Calculated properties

- Ba2LaRuO6 in R-3, +0.75% biaxial strain in the (0001) plane: r²SCAN (remark: not the ground state) calculated band gap 1.01 eV
- MnNi$_{2}$Pd$_{2}$Cu$_{3}$ in P4mm, no. 99, superlattice, 1/1 stacking: LDA formation energy -0.02 eV/atom
- tetragonal tungsten monoboride, +0.5% equibiaxial strain in (110): PET-OMat-S (machine-learned potential) energy relative to the unstrained cell 1.082 meV/atom, mean in-plane stress, positive in tension 3.226 GPa
- CuMgInTe$_{3}$ in Cm, no. 8: r²SCAN+rVV10 energy above hull 27 meV/atom, cohesive energy 3.22 eV/atom, density 5.22 g/cm³, formation energy with spin-orbit coupling -0.531 eV/atom
- bromoform (CHBr3) in P63, at 4 GPa: rVV10 volume 19.4 Å³/atom
- RbCl(100)/InI(010) stack: r²SCAN+rVV10 work of separation 0.258 J/m², shortest distance across 3.32 Å, interface dipole -0.663 eV
- Sn3P4 in R-3m, (11-20) surface, 10.2 Å film: HISS (remark: doubtful: it includes the strain energy of another functional's geometry) surface energy 0.55 J/m2
- Al$_{x}$Ga$_{1-x}$As (x = 0.0625)–AlAs heterointerface grown on GaAs(110): HSE06 + spin-orbit coupling electron barrier from the first layer into the second 0.047 eV, hole barrier from the first layer into the second 0.545 eV, calculated first layer's gap 1.377 eV, calculated second layer's gap 1.969 eV